Calculated properties

Hf6CoSi2 in P-62m by r2SCAN -> total DOS at the Fermi energy calculated with SOC 0.81 per eV per atom, atomisation energy per atom including spin-orbit effects 6.10 eV atom⁻¹
La2Rh3InGe4 in P-4m2 by r2SCAN -> plasma energy 4.07 eV, square root of the mean-square Fermi velocity 4.91 ×10⁵ m/s, ρ0λ product 15.3 ×10⁻¹⁶ Ω m², plasma frequency along the direction where it is lowest 2.54 eV, maximum plasma energy ħω_p 4.65 eV, product of bulk resistivity and mean free path (ρ0λ) along the optimal axis 12.1 ×10⁻¹⁶ Ω m²
CdZn3S3Te in P3m1, at 1 GPa by HSE06 -> lowest zone-centre optic mode frequency (negative when imaginary) 39.60 cm-1
MgAgAu6 in P-6m2 by r2SCAN -> mean interband ε″ (800–2500 nm) 27
ZnAl2Se3S in P1 by r2SCAN -> principal EFG component Vzz at the Zn site 0.90 ×10²¹ V/m², EFG asymmetry (Zn) 0.62, magnitude of e²qQ/h at the Zn site 2.65 MHz, highest zero-field quadrupole resonance frequency of the Zn nuclei 0.747 MHz, principal EFG component Vzz at the S site -8.15 ×10²¹ V/m², EFG asymmetry (S) 0.19
ordered GaP0.5As0.5 in P-4m2 by optB88-vdW -> lowest zone-centre optic mode frequency (negative when imaginary) 61.47 cm-1
FePtSi2 in Pmn2_1 by r2SCAN -> crystallographic density Dx 9.39 g/cc, E_coh 5.36 eV atom⁻¹, total DOS at the Fermi energy 0.248 per eV per atom
YAgIn5 in P4/mmm by r2SCAN -> bulk modulus K 59 GPa
FeCo3 in I4/mmm by r2SCAN -> logarithmic volume derivative of the magnetic moment 0.54, hydrostatic bulk modulus 198 GPa
ordered ScTe0.5Se0.5 in P6_3/mmc, substitutional iodine impurity at the tellurium site (I_Te), 1 out of 8 by r2SCAN+SOC -> near-Fermi-level density of states (DOS, window half-width ≈ 0.4 eV) 0.496 states/eV per atom
glassy Hf–Si–N–O (18.2 at.% Hf, 18.2 at.% Si, 18.2 at.% N and 45.5 at.% O), substitutional osmium impurity at the hafnium site (Os_Hf) by HSE06 (remark: this method failed its lab check in oxides; a learned potential made the glass) -> σ[ε(+2/+1)] over sites, level referenced to the VBM 0.56 eV, σ[ε(+1/0)] over sites, level referenced to the VBM 0.21 eV, σ[ε(0/-1)] over sites, level referenced to the VBM 0.27 eV, σ[ε(-1/-2)] over sites, level referenced to the VBM 0.46 eV, σ[ε(+2/0)] over sites, level referenced to the VBM 0.32 eV, σ[ε(0/-2)] over sites, level referenced to the VBM 0.34 eV
RbBa2PuBr8 in Pmmm by HSE06 -> calculated band gap 2.99 eV